Computed values

Calculations on Ti_La in non-crystalline LaAlO3 with hybrid DFT (HSE06) (remark: this method missed its lab check; a learned potential made the glass) yield a spread (1σ) across sites of the vertical defect level above Ev for charge +1 to 0 of 0.14 eV, a spread (1σ) across sites of the vertical defect level above Ev for charge 0 to +1 of 0.16 eV and a spread (1σ) across sites of the vertical defect level above Ev for charge -1 to 0 of 0.13 eV.
With Boltzmann equation in r2SCAN, we obtain for La3ScO6 (R-3, No. 148) a ratio of coherence conductivity κc to total lattice thermal conductivity κL at 300 K (BTE with the r2SCAN functional) of 7.85 %, a max/min LTC anisotropy at 300 K (DFT-r2SCAN + BTE) of 1.14, a r2SCAN BTE phonon thermal conductivity κph in the direction of poorest heat conduction at 300 K of 4.91 W/mK, a mean phonon Γ/ω (r2SCAN, 300 K) of 2.7 % and a direction-averaged lattice contribution to the thermal conductivity at 300 K from Boltzmann transport theory at the r2SCAN level of 5.35 W/mK.
Calculations on KNa2Au3C6 (C2/m, No. 12) with DFT-PBEsol (remark: doubtful) yield a calculated E_gap of 1.3 eV.
Calculations on SrMn3(P2O7)2 (P2_1/c, No. 14) with r2SCAN+U yield a molecular-field ordering temperature of 11 K and a ΘCW of -15 K.